DFT results

- X2-Y2SiO5 [C2/c]: HSE06, with r2SCAN's spin-orbit correction calculated photodiode band gap 6.51 eV
- orthorhombic Sr7TiN6 [Pbcn]: HSE06, with r2SCAN's spin-orbit correction calculated photodiode band gap 2.41 eV
- chalcopyrite CdSnP2 [I-42d], wavelength: 670, thickness: 2000, diameter: 20, bias: 3, gap: HSE06, bands: semilocal: HSE06, with r2SCAN's spin-orbit correction calculated photodiode band gap 1.14 eV